Calculations on AuWNb$_{14}$ in Cmmm with r²SCAN yield a resistivity times mean free path along worst axis of 11.3 ×10⁻¹⁶ Ω m².
Calculations on Ga$_{6}$ZnMg$_{5}$ in Immm with r²SCAN yield a resistivity times mean free path along worst axis of 10.1 ×10⁻¹⁶ Ω m².